DFT results

sodium ruthenium oxide NaRuO3 [#11] | AM05 | N(E) within ~0.2 eV of E_F 0.562 states/eV per atom | spin polarization near the Fermi level 56.14 % | largest local magnetic moment (spin contribution) 0.585 Bohr magnetons
barium copper scandium sulfide BaCuScS3 [#63], Cu interstitial migration, ion charge: 1, path: the easiest | HSE06 on a learned potential's paths | migration energy 0.40 eV
Ta2GeC [P63/mmc] | r2SCAN | bulk modulus B 225 GPa
calcium lanthanum ruthenium oxide Ca2LaRuO6 [#7], T/K = 600 | r2SCAN | cubic-to-harmonic force ratio in percent at classical thermal displacements 22 | % of heat-carrying phonon scattering from 4ph processes 22 | percentage contribution of tunneling to thermal conductivity 47
SrPd2Al2 [I4/mmm] | r2SCAN | interband part of Im ε(ω) at a photon energy of 3 eV 4.1 | interband part of Im ε(ω) at a photon energy of 5 eV 3.5
C18H12CuS12 [P-1] | r²SCAN+rVV10 | electric field gradient V_zz at Cu 2.39 ×10²¹ V/m² | asymmetry parameter of the electric field gradient at Cu 0.76 | size of the Cu NMR quadrupolar coupling C_Q 12.7 MHz | frequency of the uppermost Cu NQR line 6.93 MHz
intermetallic La2Y3Ag3 [#71] | r2SCAN | electric field gradient V_zz at La 17.3 ×10²¹ V/m² | asymmetry parameter of the electric field gradient at La 0.97 | size of the La NMR quadrupolar coupling C_Q 86.2 MHz | frequency of the uppermost La NQR line 16.6 MHz
intermetallic La2Ni3Ir(11-23) slab [#166], spin polarization neglected | r2SCAN | vacuum work function 2.55 eV
intermetallic LiMg2Ga [#225] | Meep, on r²SCAN | wire-grid polarizer extinction ratio at 365 nm 29.8 dB | WGP transmittance at 365 nm 81 %
intermetallic Co2FeAl(1 1 0) slab [#123], top layer Co2FeAl, then Co2FeAl | r2SCAN | Co surface-atom displacement along the outward normal, referenced to the slab center -0.03 Å | Fe surface-atom displacement along the outward normal, referenced to the slab center -0.05 Å | Al surface-atom displacement along the outward normal, referenced to the slab center 0.06 Å
Ag2HfGeO5 [#12], spin polarization neglected | r2SCAN | theoretical band gap 0.80 eV
yttrium ruthenium silicide YRu3Si2 [#191], under biaxial strain of +1% in the (10-10) plane | r2SCAN | atomic volume 16.1 Å³/atom